a learned potential gives amorphous Si-Al-Ta-O-N (cation ratio Si:Al:Ta = 49:43:8, N/(N+O) = 0.3) a dens. of 3.288 g/cc, a number density (ρ$_{N}$) of 79.692 atoms/nm³ and a coordination number averaged over all cations of 4.204.
hybrid DFT (HSE06) predicts that the (001) face of monoclinic KICl$_{2}$ (C2/c, no. 15) (17.3 Å film) has a surface energy per unit area of 0.06 J/m².
r2SCAN+rVV10 gives orthorhombic La$_{4}$BiAs$_{3}$ (Pmmm, no. 47) a C$_{44}$ of 28.0 GPa, a C$_{55}$ of 67.2 GPa and a C$_{66}$ of 28.2 GPa.
r2SCAN+rVV10 shifted to the HSE06 gap gives rhombohedral Nd$_{2}$(C$_{3}$H$_{2}$O$_{6}$)$_{3}$·6H$_{2}$O (R32, no. 155) a n(E ⊥ c) at 589 nm of 1.57 and a n (E ∥ c, λ = 589 nm) of 1.53.
DFT (r2SCAN) predicts that rhombohedral YNiCu$_{2}$Ga$_{4}$ (R$\bar{3}$m, no. 166) has a heat of formation of -0.36 eV/atom.
DFT (r2SCAN) gives tetragonal AgAu$_{14}$Al (P4/mmm, no. 123) an average volume of silver atoms by Bader partitioning of 14.9 Å^3, an average volume of gold atoms by Bader partitioning of 18.1 Å^3 and an average volume of aluminum atoms by Bader partitioning of 8.2 Å^3.
DFT (r2SCAN) predicts that tetragonal Hf$_{2}$ZrP$_{2}$ (P4/mbm, no. 127) has a volume per atom of 17.4 Å³/atom.
r2SCAN+U+rVV10 gives Cs2Fe2Br7 (Cm) a volume per atom of 38.0 Å³/atom.
DFT (r2SCAN) gives tetragonal NbPd$_{9}$Au$_{2}$ (P4/mmm, no. 123) an electronic density of states at the Fermi level N(E$_{F}$) of 0.77 per eV per atom.
hybrid DFT (HSE06) predicts that Se_Si at the C49-TiSi$_{2}$(131)/Si(111) interface (1.3×10¹⁴ per cm²) (remark: a nearly equal site gives another shift; an idealized interface; the same calculation in r2SCAN failed its lab check) has a change in n-type Schottky barrier height (doped − undoped) of -0.47 eV.
DFT (r2SCAN) predicts that orthorhombic Pd$_{8}$AuAl$_{2}$ (Immm, no. 71) has an imaginary part of the interband dielectric function at 3 eV of 10 and an imaginary part of the interband dielectric function at 5 eV of 4.5.
rev-vdW-DF2 predicts that tetragonal CuNb$_{2}$Sb$_{3}$ (P$\bar{4}$m2, no. 115) (+1.5% uniaxial strain along [001]) has a DOS near E$_{F}$ (about ±0.2 eV) of 0.627 states/eV per atom, a ΔE vs. the undeformed cell of 2.483 meV/atom and a σ (uniaxial, tension positive) of 2.585 GPa.
DFT (r2SCAN) predicts that tetragonal FeRh$_{4}$Ir$_{4}$ (I4/mmm, no. 139) has an absorption cross section per unit volume of a small sphere in water from 400 to 700 nm of 6.8 μm²/μm³ and an absorption cross section per unit volume of a small sphere in water from 700 to 1350 nm of 1.6 μm²/μm³.
PET-OMat-S (machine-learned potential) predicts that hexagonal PtNi$_{5}$ (P$\bar{6}$m2, no. 187) (+1.5% biaxial strain in the (0001) plane) has a min. optical phonon freq. at Γ (imag. as negative) of 52.77 cm⁻¹.
r2SCAN + spin-orbit coupling predicts that CB electrons in orthorhombic ordered Mg$_{0.5}$Hg$_{0.5}$Se (Pmn2$_{1}$, no. 31) has a maximum power factor per unit relaxation time (PF/τ) at 300 K of 1.4 ×10¹⁰ W/(m K² s), a maximum power factor per unit relaxation time (PF/τ) at 600 K of 3.8 ×10¹⁰ W/(m K² s) and a maximum power factor per unit relaxation time (PF/τ) at 900 K of 6.8 ×10¹⁰ W/(m K² s).
PET-OMat-S (machine-learned potential) gives rhombohedral ordered In$_{0.5}$Al$_{0.5}$P$_{0.75}$Sb$_{0.25}$ (R3m, no. 160) a heat of formation of -0.27 eV/atom.
HSE06 + spin-orbit coupling predicts that monoclinic CuAuTeSe$_{3}$ (P2$_{1}$/m, no. 11) has an undoped Seebeck coefficient along the third-best conducting direction at 300 K of 512 uV/K, an undoped Seebeck coefficient along the third-best conducting direction at 600 K of 295 uV/K and an undoped Seebeck coefficient along the third-best conducting direction at 900 K of 202 uV/K.
DFT (r2SCAN) gives orthorhombic Ca$_{3}$Pd (Pnma, no. 62) an unscreened Drude plasma energy of 2.72 eV, a lowest of the three principal unscreened plasma energies of 2.40 eV, a lowest volume plasmon energy E$_{p}$ of 9.33 eV, a localised surface plasmon Q factor (−ε$_{1}$/ε$_{2}$) for 633 nm light of 1.3, a solar absorptance α$_{s}$ (opaque) of 32 % and a fraction of daylight transmitted by a 10-nm-thick film of 55 %.
DFT (r2SCAN) gives monoclinic SrYb(CN$_{2}$)Br$_{2}$ (Cm, no. 8) an effective mass of electrons of 0.45 m_0.
DFT (r2SCAN) predicts that monoclinic Ni$_{2}$Pd$_{5}$Au$_{5}$ (C2/m, no. 12) has a mean Bader charge on nickel atoms of 0.46 e, a mean Bader charge on palladium atoms of 0.00 e and a mean Bader charge on gold atoms of -0.18 e.
r2SCAN+U gives CuMg2O3 (Immm) a distance to the convex hull of 66 meV/atom and a crystallographic density D$_{x}$ of 4.74 g/cc.
hybrid DFT (HSE06) gives trigonal CeTb$_{2}$N$_{3}$ (P$\bar{3}$m1, no. 164) (remark: 4f moments left out) a maximum absolute site-projected moment within Ce spheres of 0.81 Bohr magnetons.
Measurements on TlSnPS4 (orthorhombic) find a density of 4.61 g/cm³ (X-ray density). r2SCAN+rVV10 predicts that orthorhombic TlSnPS$_{4}$ (Pna2$_{1}$, no. 33) has a distance to the convex hull of 2 meV/atom, a cohesive energy of 3.57 eV/atom, a crystallographic density D$_{x}$ of 4.64 g/cc and a heat of formation with spin-orbit effects included of -0.449 eV/atom.
GAM predicts that cubic BaSrCrNbO$_{6}$ (F$\bar{4}$3m, no. 216) (spins alternating (001) planes) has a magnetic moment per atom of 0.00 μB/atom.
DFT (r2SCAN) gives monoclinic LaY$_{3}$Sc$_{4}$O$_{12}$ (Pm, no. 6) (at 600 K) a lattice thermal conductivity along the a axis of 1.9 W m⁻¹ K⁻¹, a lattice thermal conductivity along the b axis of 1.7 W m⁻¹ K⁻¹ and a lattice part of the thermal conductivity along c of 1.9 W m⁻¹ K⁻¹.
DFT (r2SCAN) predicts that tetragonal Ba$_{3}$Dy$_{2}$O$_{6}$ (I4/mmm, no. 139) has a crystallographic density D$_{x}$ of 6.74 g/cc and a decomposition energy (negative if stable) of 44 meV/atom.
r2SCAN+U+rVV10 predicts that V2AtBr5 (C2) has a distance to the convex hull of 85 meV/atom, a crystallographic density D$_{x}$ of 4.86 g/cc and a heat of formation with spin-orbit effects included of -0.876 eV/atom.
optB88-vdW predicts that Na2BrI (R-3m) has a theoretical smallest direct gap of 3.502 eV.
r2SCAN + spin-orbit coupling gives Pd3Bi2S2 (I213) (remark: The undoped crystal's own electrons and holes change the coefficient by 10 μV/K or more up to 10²¹ per cm³ at 300 K, up to 10²¹ at 600 K and up to 10²¹ at 900 K, and the second set's often at heavier doping and lower temperature too. Those values, of which some even have their sign reversed, hang on the overlap, and on giving electrons and holes the same relaxation time. r2SCAN can close a real gap) a thermopower of the undoped material at 300 K assuming DOS-proportional scattering of 12 uV/K, a thermopower of the undoped material at 600 K assuming DOS-proportional scattering of 12 uV/K and a thermopower of the undoped material at 900 K assuming DOS-proportional scattering of 5 uV/K.
DFT (r2SCAN) predicts that monoclinic U$_{2}$Pu$_{3}$NbN$_{6}$ (C2/m, no. 12) has a density of states at the Fermi energy including spin-orbit interaction of 0.43 per eV per atom.
DFT (r2SCAN) gives V10Ge6B (P-31m) a NN V–B separation of 2.14 Å, a V–V nearest-neighbor distance of 2.46 Å and a NN V–Ge separation of 2.50 Å.
DFT (r2SCAN) predicts that rhombohedral Ag$_{3}$Al$_{4}$ (R3m, no. 160) has a resistivity–mean free path product along the worst axis of 13.2 ×10⁻¹⁶ Ω m².